First-principles data

Formula & Symmetry & Case & Functional & Result \\
\hline
ZrSe3 & No. 11 & inner-shell 3d electrons of Zr atoms, reference: zirconium, in space group 194 & r²SCAN & binding energy from the valence band top 180.04 eV; binding energy shift 1.24 eV; initial state part of the shift 0.57 eV; screening part of the shift 0.67 eV \\
delafossite CuScO2 & R-3m & Sc 2p3/2 core level & HSE & binding energy from the valence band top 399.34 eV \\
GeAs2Te4 & No. 166 & inner-shell 3d5/2 electrons of Te atoms & HSE & binding energy from the valence band top 569.49 eV \\
SrTa2O6 & No. 62 & inner-shell 4f electrons of Ta atoms, reference: tantalum, in space group 229 & r²SCAN & binding energy from the valence band top 23.34 eV; binding energy shift 1.74 eV; initial state part of the shift -0.12 eV; screening part of the shift 1.85 eV \\
ordered In0.75Al0.25N & No. 8 & inner-shell 1s electrons of N atoms, reference: TiN, in space group 225 & r²SCAN & binding energy from the valence band top 395.24 eV; binding energy shift -1.93 eV; initial state part of the shift -2.40 eV; screening part of the shift 0.47 eV \\
monoclinic Y2MoO6 & - & inner-shell 1s electrons of O atoms, reference: IrO2, in space group 136 & r²SCAN & binding energy from the valence band top 528.52 eV; binding energy shift -1.48 eV; initial state part of the shift -2.84 eV; screening part of the shift 1.36 eV \\
Ca4Al6O13 & I-43m & Ca 2p3/2 core level & HSE & binding energy from the valence band top 342.84 eV \\
InS & Pnnm & In 3d core level, reference: indium, in space group 139 & r²SCAN & binding energy from the valence band top 443.79 eV; binding energy shift -0.11 eV; initial state part of the shift -0.90 eV; screening part of the shift 0.79 eV \\
ordered inverse spinel Zn2SnO4 & No. 91 & inner-shell 3d5/2 electrons of Sn atoms & HSE & binding energy from the valence band top 481.06 eV \\
Ag3PSe4 & No. 31 & inner-shell 3d5/2 electrons of Ag atoms & HSE & binding energy from the valence band top 365.44 eV \\
Ta2VO6 & P42/mnm & Ta 4f core level, reference: tantalum, in space group 229 & r²SCAN & binding energy from the valence band top 25.63 eV; binding energy shift 4.03 eV; initial state part of the shift 3.24 eV; screening part of the shift 0.79 eV \\
ordered Hf0.5Ti0.5O2 & No. 2 & inner-shell 1s electrons of O atoms, reference: IrO2, in space group 136 & r²SCAN & binding energy from the valence band top 527.74 eV; binding energy shift -2.26 eV; initial state part of the shift -3.62 eV; screening part of the shift 1.35 eV \\
Si(CN2)2 & No. 224 & inner-shell 1s electrons of C atoms & HSE & binding energy from the valence band top 285.57 eV \\
Ni2GeO4 & No. 227 & inner-shell 1s electrons of O atoms, reference: IrO2, in space group 136 & r²SCAN & binding energy from the valence band top 529.74 eV; binding energy shift -0.26 eV; initial state part of the shift -1.79 eV; screening part of the shift 1.53 eV \\
huanzalaite (MgWO4) & - & inner-shell 1s electrons of O atoms, reference: IrO2, in space group 136 & r²SCAN & binding energy from the valence band top 528.10 eV; binding energy shift -1.90 eV; initial state part of the shift -3.47 eV; screening part of the shift 1.57 eV \\
In3AlAs4 & P-43m & Al 2p core level, reference: aluminium, in space group 225 & r²SCAN & binding energy from the valence band top 72.94 eV; binding energy shift 0.24 eV; initial state part of the shift -0.31 eV; screening part of the shift 0.55 eV \\
wurtzite-stannite Cu2CdGeS4 & Pmn21 & Cu 2p core level, reference: copper, in space group 225 & r²SCAN & binding energy from the valence band top 932.31 eV; binding energy shift -0.39 eV; initial state part of the shift -1.37 eV; screening part of the shift 0.98 eV \\
K2NiF4-type Ca2GeO4 & I4/mmm & Ca 2p core level, reference: calcium, in space group 225 & r²SCAN & binding energy from the valence band top 344.52 eV; binding energy shift -1.68 eV; initial state part of the shift -4.21 eV; screening part of the shift 2.52 eV \\
Ag3TaS4 & P-43m & S 2p3/2 core level & HSE & binding energy from the valence band top 160.90 eV \\
SrIn2O4 & No. 62 & inner-shell 3d electrons of Sr atoms, reference: strontium, in space group 225 & r²SCAN & binding energy from the valence band top 130.91 eV; binding energy shift -3.29 eV; initial state part of the shift -4.88 eV; screening part of the shift 1.58 eV \\
dmitryivanovite (CaAl2O4) & - & inner-shell 2p electrons of Ca atoms, reference: calcium, in space group 225 & r²SCAN & binding energy from the valence band top 344.42 eV; binding energy shift -1.78 eV; initial state part of the shift -4.80 eV; screening part of the shift 3.02 eV \\
Ba2InRuO6 & P-3m1 & O 1s core level, reference: IrO2, in space group 136 & r²SCAN & binding energy from the valence band top 528.26 eV; binding energy shift -1.74 eV; initial state part of the shift -2.59 eV; screening part of the shift 0.85 eV \\
Ca4PdO6 & No. 167 & inner-shell 3d electrons of Pd atoms, reference: palladium, in space group 225 & r²SCAN & binding energy from the valence band top 338.25 eV; binding energy shift 3.17 eV; initial state part of the shift 1.57 eV; screening part of the shift 1.60 eV \\
Ta2W2O11 & No. 166 & inner-shell 4f7/2 electrons of Ta atoms & HSE & binding energy from the valence band top 22.75 eV \\
SrAl4O7 & No. 15 & inner-shell 3d5/2 electrons of Sr atoms & HSE & binding energy from the valence band top 129.89 eV \\
SrNiO3 & No. 186 & inner-shell 1s electrons of O atoms & r²SCAN+U & binding energy from the valence band top 528.00 eV \\
Mg2ZnO3 & P-3m1 & O 1s core level, reference: IrO2, in space group 136 & r²SCAN & binding energy from the valence band top 528.46 eV; binding energy shift -1.54 eV; initial state part of the shift -3.60 eV; screening part of the shift 2.07 eV \\
Pb4ZrTi3O12 & I4mm & Ti 2p3/2 core level & HSE & binding energy from the valence band top 455.83 eV \\
K4PbF6 & No. 167 & inner-shell 2p3/2 electrons of K atoms & HSE & binding energy from the valence band top 290.50 eV \\
ordered AlSb0.5As0.5 & No. 115 & inner-shell 3d5/2 electrons of Sb atoms & HSE & binding energy from the valence band top 524.39 eV \\
Sr3W2O9 & No. 15 & inner-shell 3d electrons of Sr atoms, reference: strontium, in space group 225 & r²SCAN & binding energy from the valence band top 131.34 eV; binding energy shift -2.86 eV; initial state part of the shift -4.58 eV; screening part of the shift 1.72 eV \\
monoclinic HfO2 & P21/c & O 1s core level, reference: IrO2, in space group 136 & r²SCAN & binding energy from the valence band top 528.14 eV; binding energy shift -1.86 eV; initial state part of the shift -3.56 eV; screening part of the shift 1.70 eV \\